Q: What does OFR2 give for MnPd2Sn (Fm-3m)?
A: The total magnetic moment per formula unit is 4.22 μB.

Q: What does HSEsol give for Hg4SeS3 (Pmn21)?
A: The total spin moment per formula unit is 0.00 μB.